First-principles data

We ran HSE on NaLiTlBr₃ (P2₁/m) and found that its theoretical direct gap Eg^dir is 4.47 eV, its theoretical energy gap including spin-orbit interaction is 4.19 eV and its theoretical smallest same-k valence-to-conduction gap with SOC is 4.19 eV.